Calculated properties

- ScMoV$_4$ (space group F-43m): HSE unit-cell volume 356.9 Å³, number of atoms in the cell 24
- Co$_2$NiSi$_6$ (space group P-3m1): r²SCAN unit-cell volume (9 atoms) 113.4 Å³
- CuSnF6 (space group C2/c): r²SCAN+U unit-cell volume (32 atoms) 408.0 Å³, volume per atom 12.75 Å³
- defect stannite ZnIn$_2$Se$_4$: r²SCAN unit-cell volume (Z = 2) 385.9 Å³
- LaPdBi (space group F-43m): r²SCAN0 unit-cell volume 328.4 Å³, number of formula units Z 4
- CaZn$_5$O$_6$ (space group P3m1): r²SCAN unit-cell volume 151.7 Å³, number of atoms in the cell 12
- SrCoF$_6$ (space group R-3): r²SCAN+U unit-cell volume (hexagonal axes) 329.0 Å³, number of formula units Z 3
- ordered Mg$_{0.5}$Zn$_{0.5}$S$_{0.5}$Se$_{0.5}$ (space group Pmm2): r²SCAN unit-cell volume 90.95 Å³, number of atoms in the cell 4, volume per atom 22.74 Å³